Calculated properties

YbCo2Ge2 (I4/mmm) by r2SCAN -> B 98.5 GPa
Ba8Sr (Cmcm) by r2SCAN -> B 8.8 GPa
C2H4AgN3S2 (P21/c) by r2SCAN+rVV10 -> B 18.4 GPa
SrNi(CN)4·5H2O (C2/m) by r2SCAN+rVV10 -> B 19.5 GPa